DFT results

tetragonal Ga1 Si1 Ti2 (space group No. 109) | r²SCAN | density 5.16 g/cm³ | energy above competing phases 44 meV/atom | cohesive energy 4.86 eV/atom | states at Fermi level 0.49 per eV per atom